Computed values

formula & symmetry & method & result \\
\hline
pyrochlore Y2Ti2O7 & Fd-3m & B3LYP & cell volume V (Z = 8) 1045 Å³ \\
CoSe$_2$ & C2/m, monoclinic & DFT-r2SCAN & cell volume V (18 atoms) 309.4 Å³ \\
CdHgSeTe & Pmc2$_1$, orthorhombic & MACE-MPA-0 (machine-learned potential) & cell volume V 269.2 Å³; number of formula units Z 2 \\
Hf$_3$CN$_2$ & I4/mmm, tetragonal & PET-OMAD-S (machine-learned potential) & cell volume V 139.8 Å³; number of formula units Z 2 \\
hexagonal close-packed Ti & - & MEAM (force field) & cell volume V 35.22 Å³; number of atoms in the cell 2; volume per atom 17.61 Å³ \\
AgAuIn$_2$ & Amm2, orthorhombic & PET-OMat-S (machine-learned potential) & cell volume V 175.3 Å³; number of atoms in the cell 8; volume per atom 21.91 Å³ \\
Zn$_3$Cd$_3$S$_5$Se & P1, triclinic & DFT-r2SCAN & cell volume V (12 atoms) 274.4 Å³ \\
(B4P5H20)(BF4) & P1 & DFT-r2SCAN & cell volume V 391.7 Å³; number of formula units Z 1; volume per atom 11.52 Å³ \\
RhCu$_2$Al$_3$ & P$\bar{3}$m1, trigonal & DFT-r2SCAN & cell volume V (6 atoms) 78.19 Å³ \\
ilmenite-type LiNbO$_3$ & - & DFT-r2SCAN & cell volume V (hexagonal axes) 332.3 Å³; number of formula units Z 6 \\
La3InO6 & Cmc21 & r2SCANh & cell volume V (Z = 4) 655.2 Å³; volume per atom 16.38 Å³ \\
Pb$_3$ZrTi$_2$O$_9$ & Pm, monoclinic & DFT-r2SCAN & cell volume V 201.7 Å³; number of formula units Z 1 \\
rhombohedral Sm & - & rev-vdW-DF2 & cell volume V (hexagonal axes) 292.4 Å³; number of atoms in the cell 9; volume per atom 32.49 Å³ \\
BaVSe$_3$ & Cmc2$_1$, orthorhombic & r2SCAN+rVV10 & cell volume V (20 atoms) 500.4 Å³ \\
ZnSe & P6$_3$mc, hexagonal & DFT-r2SCAN & cell volume V (20 atoms) 454.8 Å³ \\
Ti3NbC3 & Cmcm & SOGGA & cell volume V 317.4 Å³; number of formula units Z 4 \\
SrMnSO$_6$ & P312, trigonal & SevenNet-l3i5 (machine-learned potential) & cell volume V (Z = 1) 111.1 Å³ \\
Ba$_3$Sr$_3$Mn$_2$N$_6$ & P$\bar{6}$, hexagonal & PET-OMat-S (machine-learned potential) & cell volume V 309.8 Å³; number of formula units Z 1 \\
Al$_4$AsSb$_3$ & R3m, rhombohedral & PET-OMAD-S (machine-learned potential) & cell volume V (hexagonal axes) 660.4 Å³; number of formula units Z 3 \\
klockmannite CuSe & - & DFT-r2SCAN & cell volume V (Z = 6) 238.6 Å³ \\
Hf$_2$CN & R$\bar{3}$m, rhombohedral & CHGNet 0.3.0 (machine-learned potential) & cell volume V (hexagonal axes, 12 atoms) 145.3 Å³; volume per atom 12.11 Å³ \\
Li2ZnB2O5 & P1 & DFT-HSE06 & cell volume V (Z = 1) 101.9 Å³; volume per atom 10.19 Å³ \\
Co$_4$MnNi$_3$B$_4$ & Amm2, orthorhombic & DFT-r2SCAN & cell volume V (24 atoms) 210.4 Å³ \\
hcp Ag & P63/mmc & mBEEF & cell volume V (2 atoms) 34.98 Å³ \\